DFT results

Compound; Symmetry; Functional; Result
HP1-SiS2; P21/c; rev-vdW-DF2; volume of the unit cell (Z = 4) 271.7 Å³
chalcopyrite ZnSiP2; I-42d; SevenNet-0 (machine-learned potential); volume of the conventional unit cell (Z = 4) 309.4 Å³
C2 Ge1 Pb3; P3m1; PBE+D3(BJ); "volume of the unit cell 137.1 Å³; number of formula units Z 1"
Bi1 Sb3 Se6; Pm; r2SCAN+D3(BJ); "unit-cell volume 277.4 Å³; number of atoms in the cell 10"
Mo1 O5 Pb1; Amm2; PET-OMAD-S (machine-learned potential); "volume of the conventional unit cell 212.3 Å³; number of formula units Z 2"
Br2 Cl1 K3; P-3m1; PET-MAD-S 1.6 (machine-learned potential); "volume of the unit cell (Z = 1) 206.0 Å³; volume per atom 34.34 Å³"
Ta2MoN3; P-6m2; DFT-LDA; "unit cell volume 61.03 Å³; number of formula units Z 1; volume per atom 10.17 Å³"
VNiB2; Pnma; DFT (PBE); unit cell volume (16 atoms) 139.5 Å³
Au4 W1; R-3m; HISS; unit cell volume (hexagonal axes, Z = 3) 254.3 Å³
Sc3As2S; Immm; DFT (r2SCAN); "volume of the conventional unit cell 235.4 Å³; number of formula units Z 2; volume per atom 19.62 Å³"
Ba4 Br1 I3 K8 S1 Se11 Y4; Pm; DFT (r2SCAN); "unit-cell volume 1062 Å³; number of formula units Z 1"
Mo1 N1; P63/mmc; hybrid DFT (HSE06); "unit cell volume 78.14 Å³; number of atoms in the cell 8; volume per atom 9.768 Å³"